| Formula | Symmetry | Case | Functional | Remark | Result |
|---|---|---|---|---|---|
| Ti2Ta2In | I4/mmm | - | r²SCAN | - | plasma frequency 4.5 eV; ⟨v_F²⟩^(1/2) 0.39 ×10⁶ m/s; logarithmic average phonon frequency ω_log 15 meV; ħω̄_2 18 meV; electron-phonon coupling constant λ times mean square phonon energy 170 meV²; median phonon energy weighted by α²F(ω)/ω 15 meV |
| CsLiPbCl6 | P312 | - | r²SCAN+rVV10 | - | first-neighbor distance r(Li–Cl) 2.55 Å; first-neighbor distance r(Pb–Cl) 2.55 Å; first-neighbor distance r(Cs–Cl) 3.42 Å |
| (100) BeSeO4 surface | I-4 | - | r²SCAN | - | surface ionization potential 9.19 eV |
| Ca2OsBiO6 | R-3 | -3% biaxial strain in the (0001) plane | SevenNet-0 (machine-learned potential) | - | average volume per atom 13.8 Å^3/atom |
| Rb2Ca2SbP | P4mm | - | HSE | - | calculated energy gap 2.20 eV |
| BiO(IO3) | Pca21 | - | r²SCAN and r²SCAN+rVV10 | - | highest linear electro-optical (Pockels) coefficient 8.05 pm/V; maximum electro-optic figure of merit n³r 105 pm/V; maximum n³r/ε with ε along the applied field 3.07 pm/V |
| Ti2TaMoCu2 | P4mm | 1 + 1 superlattice | SevenNet-l3i5 (machine-learned potential) | - | shear modulus (VRH average) 42.05 GPa; modulus of elasticity (Hill average) 116.3 GPa; frequency of the highest optical mode at Γ in the computed cell 267.9 cm-1; polycrystalline Poisson's ratio ν (Hill average) 0.383; longitudinal sound speed in the polycrystalline material 4.963 km/s; polycrystalline transverse sound velocity 2.161 km/s |
| Pt2Si deposited on Ge(111) | - | - | r²SCAN with HSE06 band edges | - | Ec − EF at the interface 0.828 eV; EF − Ev at the interface -0.176 eV |
| Ge3SiO8 | P21/c | - | r²SCANh | - | net spin moment 0.00 μB/atom |
| USnS3 | Pnma | - | r²SCAN+rVV10 | - | net spin moment 0.40 μB/atom |
| Cr2Ni6Pd | C2/m | - | r²SCAN | - | average volume of chromium atoms by Bader partitioning 9.8 Å³; average volume of nickel atoms by Bader partitioning 11.4 Å³; average volume of palladium atoms by Bader partitioning 15.2 Å³ |
| orthorhombic Al5As3S3 | Pmm2 | praseodymium incorporated on the aluminum sublattice, 2g position, fractional coordinates 0, 0.35, 0.03, growth environment where the defect forms most readily | r²SCAN with HSE06 band edges | - | charge-state +1 formation energy (EF at the VB maximum) 1.40 eV; charge-state 0 formation energy (EF at the VB maximum) 1.47 eV; charge-state -1 formation energy (EF at the VB maximum) 4.02 eV; charge-state -2 formation energy (EF at the VB maximum) 6.35 eV |
| GdSn22SbO48 | Cmm2 | - | r²SCAN | - | min. optical phonon freq. (Γ point) 45 cm-1 |
| Zn2Sn2SbAs3 | C2 | - | r²SCAN+rVV10 | - | DOS-weighted average phonon frequency ωav 150 cm-1; Debye temp. (from avg. phonon frequency) 288 K; widest gap in the phonon density of states 0 cm-1; zero-point vibrational energy 27.9 meV/atom; specific isochoric heat capacity cv at T = 298 K 0.265 J g⁻¹ K⁻¹ |
| Na3Li3V2F12 | R-3c | - | r²SCAN+U | - | band-gap shift per unit pressure -8.9 meV/GPa; calculated volumetric deformation potential of the energy gap 0.43 eV; calculated derivative of the smallest direct gap with respect to ln V 0.43 eV; normalized volume derivative of the magnetic moment, (V/M)(dM/dV) 0.01; bulk modulus −V(∂P/∂V) 48.0 GPa |
| PbCo2(HPO4)(PO4)(OH)·H2O | P21/m | - | r²SCAN+U | - | EFG Vzz (Pb) -15.1 ×10²¹ V/m²; quadrupole asymmetry parameter for lead 0.39 |
| Zr3Ag4Zn2 | Cccm | - | r²SCAN | - | L* 85; a* (CIELAB colour) -1; b* value 3; C* 3 |
| UPt2Sn | P63/mmc | +1.6% biaxial strain in the (0001) plane | PBEsol+SOC | doubtful | net spin moment 0.10 μB/atom |
| Fe3Ga4 | C2/m | - | r²SCAN | - | heat of formation -0.11 eV/atom |
| β-Si3N4 | - | P-O pair (P_Si–O_N) | HSE | some electrons of O_N–P_Si(-4) may be the host's own; O_N–P_Si(-4) may not be converged; the host may rearrange around O_N(-3); some electrons of O_N(-3) may be the host's own; some electrons of P_Si(-3) may be the host's own | Eb for Fermi level at the conduction band minimum (positive = bound) -0.05 eV |
| Zr5NbFe3Zn3 | Cmm2 | - | r²SCAN | doubtful: the cell and its end members may not have kept one structure | ΔE_mix vs. P4/mmm Nb2FeZn and P4/mmm Zr2FeZn -6.945 meV/atom |
| Mo2FePt | P4/mmm | - | r²SCAN | - | imaginary part of the interband dielectric function at 0.5 eV 86; imaginary part of the interband dielectric function at 0.75 eV 52; imaginary part of the interband dielectric function at 1 eV 48; imaginary part of the interband dielectric function at 1.25 eV 56; imaginary part of the interband dielectric function at 1.5 eV 43; imaginary part of the interband dielectric function at 2 eV 37 |
| Sc2NiAl4Si2 | - | (001)-oriented slab, about 9 Å thick (on the ordered crystal's own axes) | TM | - | N(E) within ~0.2 eV of EF 0.643 states/eV per atom |
| MnTeI | Pmmn | - | r²SCAN+rVV10 | - | μ_Mn 4.11 Bohr magnetons; μ_Te -0.19 Bohr magnetons |